First-principles data

- Al₂CrTi₃ in Cmmm, #65: DFT (r2SCAN) atomic volume 15.2 Å³ per atom
- Au₄TiZr₂ in I4mm, #107: DFT (r2SCAN) atomic volume 18.6 Å³ per atom